B1 calcium selenide was studied in OFR2, where its unit cell volume (Z = 4) equals 202.2 Å³ and its volume per atom equals 25.28 Å³.
Within r2SCAN+rVV10, CsGaSe3 (P21/c, No. 14) is found to have a unit-cell volume (Z = 4) of 634.0 Å³.
Pb15CuS48 (Cm, No. 8) was studied in r2SCAN+rVV10, where its unit cell volume equals 3293 Å³ and its number of formula units Z equals 2.
barium metal-I was studied in r2SCAN meta-GGA, where its unit cell volume equals 130.4 Å³ and its number of atoms in the cell equals 2.
Within DFT (PBE), Nb4CrGe3 (I4/mcm) is found to have a unit cell volume (32 atoms) of 519.0 Å³.
Within vdW-DF-C09, TiHfMoC3 (Imm2, No. 44) is found to have a unit cell volume (Z = 2) of 129.6 Å³ and a volume per atom of 10.80 Å³.
Within r2SCAN meta-GGA, Si8Ge5CSn2 (Pm, No. 6) is found to have a volume of the conventional unit cell (Z = 1) of 337.7 Å³.
CaLaRu4B4 (P4/mmm) was studied in r2SCAN+rVV10, where its unit cell volume (Z = 1) equals 156.3 Å³.